{"formula": "Ag2ScYGe2", "sg": "No. 156", "xc": "r2SCAN", "calculated band gap [eV]": 0.00}
{"formula": "AuHgSe", "sg": "No. 12", "xc": "r2SCAN+rVV10", "volume [Å³/atom]": 24.9}
{"formula": "Ta2CSeTe", "case": "2D sheet", "xc": "OFR2", "density of states within about 0.2 eV of the Fermi level [states/eV per atom]": 0.197}
{"formula": "MoSeS", "sg": "No. 164", "case": "F dopant on a Se site", "xc": "r2SCAN+rVV10 with HSE06 band edges", "transition level above valence band (+1/0) [eV]": 0.40, "transition level below conduction band (+1/0) [eV]": 0.89, "transition level above valence band (0/-1) [eV]": 1.20, "transition level below conduction band (0/-1) [eV]": 0.10}
{"formula": "CdMg2Ba3O6", "sg": "No. 5", "xc": "optPBE-vdW", "energy of mixing from BaMgO2 and BaCdO2 in the P3121 structure [meV/atom]": 0.689}
{"formula": "Fm-3m LiBr(100) on Fd-3m MgAl2O4(110)", "xc": "r2SCAN+rVV10 with HSE06 band edges", "valence offset (film less substrate) [eV]": 1.01, "conduction offset (film less substrate) [eV]": -0.128}
{"formula": "Zr8V", "sg": "I4/mmm", "case": "-1.5% biaxial strain in the (001) plane", "xc": "r2SCAN", "volume [Å³/atom]": 21.8}
{"formula": "RuC3O3Br2", "sg": "C2/m", "xc": "r2SCAN+SOC", "valence spin splitting [meV]": 0.00, "valence spin splitting coefficient α [eV Å]": 0.00, "conduction spin splitting [meV]": 0.00, "conduction spin splitting coefficient α [eV Å]": 0.00}
{"formula": "Zn2Cu5Mg", "sg": "No. 123", "xc": "r2SCAN", "wavelength (dip in reflectance) [nm]": 470, "reflectance (dip in reflectance) [%]": 37}
{"formula": "D024 HfPd3", "sg": "P63/mmc", "xc": "HSE06+SOC", "undoped Seebeck coefficient (a, 300 K) [μV/K]": 5, "undoped Seebeck coefficient (a, 600 K) [μV/K]": 10, "undoped Seebeck coefficient (a, 900 K) [μV/K]": 15, "undoped Seebeck coefficient (c, 300 K) [μV/K]": -4, "undoped Seebeck coefficient (c, 600 K) [μV/K]": -6, "undoped Seebeck coefficient (c, 900 K) [μV/K]": -7}
{"formula": "Bi2BaO6", "sg": "No. 70", "xc": "r2SCAN+SOC", "undoped Seebeck coefficient (a, 900 K) [μV/K]": -860, "undoped Seebeck coefficient (b, 900 K) [μV/K]": -812, "undoped Seebeck coefficient (c, 900 K) [μV/K]": -832}
{"formula": "orthorhombic La2CoO4", "sg": "Cmce", "xc": "PBEsol", "density of states within about 0.4 eV of the Fermi level [states/eV per atom]": 0.332, "spin polarisation near the Fermi level [%]": -59.38, "largest spin moment on one atom [μB]": 1.304, "experiment": "ordered moment 2.9 μB (for Co)"}
{"formula": "cryolite-type AlNa3H6", "case": "free carriers (electrons)", "xc": "r2SCAN+SOC", "highest power factor over relaxation time (300 K) [×10¹⁰ W/(m K² s)]": 2.7, "highest power factor over relaxation time (600 K) [×10¹⁰ W/(m K² s)]": 11, "highest power factor over relaxation time (900 K) [×10¹⁰ W/(m K² s)]": 27}
{"formula": "La6Rh2Ir", "sg": "P21/c", "xc": "r2SCAN", "plasma frequency [eV]": 1.89, "rms Fermi velocity [×10⁵ m/s]": 2.00, "resistivity times mean free path [×10⁻¹⁶ Ω m²]": 30.0, "lowest plasma frequency [eV]": 1.78, "highest plasma frequency [eV]": 1.94, "resistivity times mean free path along best axis [×10⁻¹⁶ Ω m²]": 27.9}
{"formula": "orthorhombic SiAs2", "sg": "Pbam", "case": "self-trapped electron", "xc": "r2SCAN+rVV10", "remark": "no self-trapped carrier was found", "trapping energy [eV]": 0.00}
{"formula": "Nb2Se9", "sg": "P-1", "case": "I on Se's site, site 2i at 0.23 0.43 0.09, in the growth that favours it most", "xc": "r2SCAN+rVV10 with HSE06 band edges", "remark": "further charges may be stable", "formation energy with Fermi level in mid gap [eV]": 1.17}